## IrRhHf$_2$ [Pmmn, #59]
r²SCAN results
plasma frequency: 4.69 eV
rms Fermi velocity: 4.69 ×10⁵ m/s
resistivity times mean free path: 11.1 ×10⁻¹⁶ Ω m²
lowest plasma frequency: 3.90 eV
highest plasma frequency: 5.09 eV
resistivity times mean free path along best axis: 9.72 ×10⁻¹⁶ Ω m²

## SrLaPd2In4 [Amm2]
r²SCAN results
remark: metallic, and in good metals electrons carry most of the heat
bulk over shear modulus: 2.55
longitudinal sound speed: 3.57 km/s
transverse sound speed: 1.81 km/s
mean sound speed: 2.03 km/s
Debye temperature: 209 K
minimum lattice thermal conductivity: 0.48 W/(m K)

## AgLaSb$_2$ [P4/nmm, #129]
r²SCAN results
lowest optical phonon at the zone centre (negative if imaginary): 40.76 cm⁻¹

## beta-Mo$_2$BaTeO$_9$, electron carriers
HSE06 + spin-orbit coupling results
remark: The electrons are so heavy that they may hop rather than move in bands, which the calculation assumes
highest power factor over relaxation time (300 K): 12 ×10¹⁰ W/(m K² s)
highest power factor over relaxation time (600 K): 11 ×10¹⁰ W/(m K² s)
highest power factor over relaxation time (900 K): 9.4 ×10¹⁰ W/(m K² s)

## FeNbTe2 [Pmna]
r2SCAN+rVV10 results
layer thickness between outermost nuclei: 4.68 Å
layer spacing in the crystal: 7.40 Å
shortest contact between layers: 3.94 Å

## γ-P$_3$N$_5$ [Imm2, #44]
r²SCAN results
mean longitudinal polar phonon: 121 meV

## AlLaSrO$_4$ [Cmcm, #63]
HSE results
calculated least direct gap: 4.60 eV
calculated band gap with spin-orbit coupling: 4.60 eV

## Y4Ru3In [P4/mmm]
r²SCAN results
elastic constant (C11): 157 GPa
elastic constant (C12): 78.6 GPa
elastic constant (C13): 74.7 GPa
elastic constant (C33): 148 GPa
elastic constant (C44): 41.0 GPa
elastic constant (C66): 51.0 GPa